Calculations on Zr$_2$Zn$_2$Al [#127] with r²SCAN yield a bare plasma frequency ω$_{pl}$ of 3.28 eV, a square root of the mean-square Fermi velocity of 3.63 ×10⁵ m/s, a figure of merit ρ$_{0λ}$ of 17.6 ×10⁻¹⁶ Ω m², a lowest plasma frequency ω$_p$ of 3.09 eV, a maximum Drude plasma frequency of 3.62 eV and a product of resistivity and electron mean free path along the most favourable axis of 13.0 ×10⁻¹⁶ Ω m².
With r²SCAN, we obtain for InAsS$_3$ [#36] (remark: signs depend on the cell's orientation) a SHG tensor component d$_{31}$ of 41.4 pm/V, a SHG tensor component d$_{33}$ of -25.5 pm/V and a SHG tensor component d$_{32}$ of -2.54 pm/V.
With r2SCAN+rVV10, we obtain for BiSF [Pnma] an electron effective mass along [010] of 0.28 mₑ, an electron effective mass along the a axis of 0.45 mₑ and an electron effective mass m$_e$* along the c direction of 1.5 mₑ.
With r2SCAN with HSE06 band edges, we obtain for an O-on-N substitution (ON) in Ba$_4$MgSi$_2$N$_6$ [#70] (Wyck. 32h, x/a = 0.09, y/b = 0.37, z/c = 0.44, allowed chemical potentials that minimize the defect's E$_f$) (remark: further charges may be stable) a formation energy at the VBM for charge state +1 of -1.20 eV and a formation energy at the VBM for charge state 0 of 1.33 eV.
With r²SCAN, we obtain for Sr2Pt3AuSb4 [P-4m2] an occupation n_5p per Sb atom of 3.7 and an occupied Sb 5p band centre relative to E$_F$ of -3.76 eV.
Calculations on CaPd$_7$As$_2$ [#139] with r²SCAN yield a V/N of 16.9 Å³ per atom.
With r²SCAN, we obtain for In12Ga2SnP13 [R3] a theoretical maximum bandgap in the neighbourhood of the Fermi energy of 0.815 eV and a theoretical gap between the highest occupied and lowest unoccupied levels of 0.000 eV.
Calculations on CuMgPdO$_4$ [#74] with r²SCAN yield an electron effective mass m$_e$* along the c direction of 0.51 mₑ, an electron effective mass along the a axis of 0.65 mₑ and an electron effective mass along [010] of 0.82 mₑ.
With AM05, we obtain for BaCa$_2$La$_3$Ge$_3$Sn$_3$ [#5] a N(E) within ~0.4 eV of E$_F$ of 0.675 states/eV per atom.
With r2SCAN+rVV10 with HSE06 band edges, we obtain for a F-on-Te substitution (FTe) in LaSb$_3$Te$_6$ [#11] (Wyckoff 2e, x = 0.6, y = 0.25, z = 0.92) a zero-phonon line energy E$_{ZPL}$ for capture of an electron by the defect with charge 0 of 0.44 eV, an E$_{rel}$ (e⁻ capture at q = 0) of 0.28 eV, an average phonon energy for electron capture in charge state 0 of 10 meV, a lower bound on the Huang–Rhys factor S for electron capture in charge state 0 of 29.0 and a classical barrier for nonradiative electron capture in the 0 charge state of 0.02 eV.
Calculations on tavorite LiCr(PO$_4$)F with r2SCAN+U yield a DOS effective mass m$_d$* of the conduction band of 5.5 mₑ, an effective density of states in the conduction band at room temperature of 3.2e+20 cm⁻³, a CB1–CB2 separation within the CBM spin channel of 0.46 eV, an energy separation to the opposite-spin conduction band minimum of 1.08 eV, a hole effective mass of 3.5 mₑ and a m$_{dh}$* of 4.2 mₑ.
Calculations on tungsten trioxide [#113] ((100) biaxial strain, ε = -1.5%) with GGA-PBEsol yield an elastic strain energy of 1.457 meV/atom and an average in-plane stress (tensile positive) of -1.652 GPa.